Computed values

Q: What does r2SCAN+rVV10 give for amorphous lanthanum silicon oxide (Si/(La+Si) = 0.38) (remark: a learned potential made the glass)?
A: The density is 5.142 g/cm³, the Young's modulus is 77.047 GPa, the mean coordination of the cations is 5.932, the mean bond length is 2.289 Å and the formation energy is -3.522 eV/atom.

Task: estimate the r2SCAN+rVV10 result for AgTaS2 (P6_3/mmc).
Answer: density 7.86 g/cm³, energy above competing phases 18 meV/atom, cohesive energy 5.32 eV/atom and states at Fermi level 0.14 per eV per atom

Task: estimate the DFT-r2SCAN result for Sr3Pt2 (R-3).
Answer: density 7.29 g/cm³, energy above competing phases -13 meV/atom, cohesive energy 4.16 eV/atom and states at Fermi level 0.39 per eV per atom

Q: What does r2SCAN+U give for SrCaMnNbO6 (I-4m2)?
A: The density is 5.00 g/cm³.

Task: estimate the r2SCAN+rVV10 result for glassy (In₂O₃)₀.₇₈₆(GeO₂)₀.₂₁₄ (remark: a learned potential made the glass).
Answer: density 6.511 g/cm³, Young's modulus 103.155 GPa, mean coordination of the cations 5.422, mean bond length 2.119 Å and formation energy -1.777 eV/atom

Q: What does DFT-r2SCAN give for Pu5AgHg2 (P2/m)?
A: The density is 13.56 g/cm³, the energy above competing phases is 45 meV/atom, the cohesive energy is 2.67 eV/atom and the states at Fermi level is 1.28 per eV per atom.

Task: estimate the r2SCAN+U result for Mo31O45(TeO3) (R3).
Answer: density 6.62 g/cm³ and energy above competing phases 54 meV/atom

Q: What does DFT-r2SCAN give for Ca2AuAs2 (P-6m2)?
A: The density is 5.62 g/cm³, the energy above competing phases is 143 meV/atom, the cohesive energy is 3.63 eV/atom and the states at Fermi level is 0.41 per eV per atom.

Q: What does r2SCAN+D3(BJ) give for ZrPt2S2Se4 (C2/m)?
A: The density is 7.243 g/cm³, the mean distance to the nearest neighbour is 2.487 Å, the lattice constant a is 13.63 Å, the lattice constant b is 3.695 Å, the lattice constant c is 8.126 Å and the β of the conventional cell is 105.2 °.

Q: What does DFT-r2SCAN give for Co13Pt2 (P-1)?
A: The density is 10.93 g/cm³, the energy above competing phases is 40 meV/atom, the cohesive energy is 4.88 eV/atom and the states at Fermi level is 0.79 per eV per atom.

Task: estimate the DFT-r2SCAN result for CaNi3Ga2 (P6_3/mmc).
Answer: density 6.39 g/cm³, energy above competing phases 81 meV/atom, cohesive energy 4.00 eV/atom and states at Fermi level 0.48 per eV per atom

Q: What does DFT-r2SCAN give for Mn4Fe3Ga2 (P-1)?
A: The density is 7.27 g/cm³, the energy above competing phases is 83 meV/atom, the cohesive energy is 3.68 eV/atom and the states at Fermi level is 0.51 per eV per atom.

Task: estimate the DFT-r2SCAN result for In3AlO6 (Ia-3).
Answer: density 6.51 g/cm³, energy above competing phases 70 meV/atom and cohesive energy 4.91 eV/atom

Task: estimate the DFT-r2SCAN result for BaMg5Zn2 (Immm).
Answer: density 3.25 g/cm³, energy above competing phases 4 meV/atom, cohesive energy 1.82 eV/atom and states at Fermi level 0.48 per eV per atom

Q: What does r2SCAN+rVV10 give for Ge31MoAsTe7Se24 (Cm)?
A: The density is 5.66 g/cm³, the energy above competing phases is 101 meV/atom, the cohesive energy is 3.51 eV/atom and the states at Fermi level is 0.00 per eV per atom.

Task: estimate the DFT-r2SCAN result for W2P3 (C2/m).
Answer: density 9.83 g/cm³, energy above competing phases 24 meV/atom, cohesive energy 5.62 eV/atom and states at Fermi level 0.30 per eV per atom